Simulation summary

formula & symmetry & method & result \\
\hline
AlGaP2 & F-43m & PET-OMAD-S (machine-learned potential) & cell volume V 1299 Å³; number of atoms in the cell 64 \\
TaCrO$_4$ & Cmmm, #65 & PET-OMat-S (machine-learned potential) & cell volume V (Z = 2) 135.4 Å³ \\
Zn$_{15}$PbSr$_8$O$_{24}$ & Pmm2, #25 & hybrid DFT (HSE06) & cell volume V (48 atoms) 612.5 Å³; volume per atom 12.76 Å³ \\
Bi$_2$PbS$_2$Te$_2$ & R3m, #160 & rev-vdW-DF2 & cell volume V (hexagonal axes, Z = 3) 620.4 Å³ \\
RhBaPO$_6$ & P$\bar{3}$1c, #163 & DFT-PBEsol & cell volume V (18 atoms) 239.4 Å³ \\
Zr$_2$Hf$_2$Se$_5$Te$_3$ & Pm, #6 & optPBE-vdW & cell volume V 345.1 Å³; number of formula units Z 1 \\
HgIn2Se4 & I-4 & vdW-DF-cx & cell volume V 396.1 Å³; number of atoms in the cell 14 \\
MgCs$_2$ICl$_3$ & Immm, #71 & PBEsol+D3(BJ) & cell volume V (Z = 2) 467.2 Å³ \\
Mg$_3$Tl$_2$Te$_4$ & P$\bar{3}$m1, #164 & r2SCAN+rVV10 & cell volume V (Z = 1) 263.2 Å³ \\
Cd$_2$SSe & P$\bar{6}$m2, #187 & revPBE & cell volume V 91.51 Å³; number of formula units Z 1 \\
AgCo$_3$Ca$_2$ & R$\bar{3}$m, #166 & hybrid DFT (HSE06) & cell volume V (hexagonal axes, Z = 3) 342.6 Å³ \\
AlGa$_4$InN$_6$ & P3m1, #156 & DFT-PBE & cell volume V 147.1 Å³; number of atoms in the cell 12 \\